Calculated properties

At the HSE06 + spin-orbit coupling level, Ag$_{2}$ZnSnTe$_{2}$S$_{2}$ (space group Fmm2, No. 42) shows a Seebeck coefficient at zero doping and 300 K with 1/τ(E) ∝ DOS(E) of -416 uV/K, a Seebeck coefficient at zero doping and 600 K with 1/τ(E) ∝ DOS(E) of -203 uV/K and a Seebeck coefficient at zero doping and 900 K with 1/τ(E) ∝ DOS(E) of -133 uV/K.

According to HSE06 + spin-orbit coupling, TlGaSe$_{2}$ (space group I4/mcm, No. 140) has a Seebeck coefficient at zero doping and 600 K with 1/τ(E) ∝ DOS(E) of -470 uV/K and a Seebeck coefficient at zero doping and 900 K with 1/τ(E) ∝ DOS(E) of -326 uV/K.

At the r2SCAN + spin-orbit coupling level, ZnInAlTe$_{3}$Se (space group P1, No. 1) shows a Seebeck coefficient at zero doping and 900 K with 1/τ(E) ∝ DOS(E) of -169 uV/K.

At the HSE06 + spin-orbit coupling level, C$_{2}$H$_{6}$Ag$_{2}$N$_{12}$ (space group C2/c, No. 15) (remark: The electrons are so heavy that they may hop rather than move in bands, which the calculation assumes) shows a Seebeck coefficient at zero doping and 900 K with 1/τ(E) ∝ DOS(E) of 922 uV/K.

According to HSE06 + spin-orbit coupling, Ru$_{3}$Al$_{2}$Si$_{3}$ (space group P-1, No. 2) has a Seebeck coefficient at zero doping and 300 K with 1/τ(E) ∝ DOS(E) of 976 uV/K, a Seebeck coefficient at zero doping and 600 K with 1/τ(E) ∝ DOS(E) of 498 uV/K and a Seebeck coefficient at zero doping and 900 K with 1/τ(E) ∝ DOS(E) of 336 uV/K.

At the r2SCAN + spin-orbit coupling level, Cd2SeS (space group I-42d) shows a Seebeck coefficient at zero doping and 900 K with 1/τ(E) ∝ DOS(E) of -676 uV/K.

At the r2SCAN + spin-orbit coupling level, AgCuIn$_{2}$S$_{4}$ (space group I-4, No. 82) (remark: The undoped crystal's own electrons and holes change the coefficient by 10 μV/K or more up to 10¹⁹ per cm³ at 600 K and up to 10¹⁹ at 900 K, and the second set's often at heavier doping and lower temperature too. Those values, of which some even have their sign reversed, hang on the gap, and on giving electrons and holes the same relaxation time. r2SCAN usually makes a gap too narrow. HSE06 gives these bands a gap of 1.26 eV) shows a Seebeck coefficient at zero doping and 300 K with 1/τ(E) ∝ DOS(E) of -697 uV/K, a Seebeck coefficient at zero doping and 600 K with 1/τ(E) ∝ DOS(E) of -322 uV/K and a Seebeck coefficient at zero doping and 900 K with 1/τ(E) ∝ DOS(E) of -200 uV/K.

At the r2SCAN + spin-orbit coupling level, InSnSbSe (space group R3m, No. 160) (remark: The undoped crystal's own electrons and holes change the coefficient by 10 μV/K or more up to 10²⁰ per cm³ at 300 K, up to 10²⁰ at 600 K and up to 10²¹ at 900 K, and the second set's often at heavier doping and lower temperature too. Those values hang on the overlap, and on giving electrons and holes the same relaxation time. r2SCAN can close a real gap. HSE06 gives these bands no gap) shows a Seebeck coefficient at zero doping and 300 K with 1/τ(E) ∝ DOS(E) of -51 uV/K, a Seebeck coefficient at zero doping and 600 K with 1/τ(E) ∝ DOS(E) of -58 uV/K and a Seebeck coefficient at zero doping and 900 K with 1/τ(E) ∝ DOS(E) of -48 uV/K.

At the HSE06 + spin-orbit coupling level, LaCuMgSe$_{3}$ (space group P2$_{1}$/m, No. 11) shows a Seebeck coefficient at zero doping and 900 K with 1/τ(E) ∝ DOS(E) of -751 uV/K.

According to HSE06 + spin-orbit coupling, La2S3 (space group Pnma) has a Seebeck coefficient at zero doping and 900 K with 1/τ(E) ∝ DOS(E) of -931 uV/K.

According to r2SCAN + spin-orbit coupling, Zn4O3S (space group I-42m) has a Seebeck coefficient at zero doping and 900 K with 1/τ(E) ∝ DOS(E) of -694 uV/K.

According to HSE06 + spin-orbit coupling, Ag$_{2}$Ga$_{2}$TeSe$_{3}$ (space group C2, No. 5) has a Seebeck coefficient at zero doping and 900 K with 1/τ(E) ∝ DOS(E) of -727 uV/K.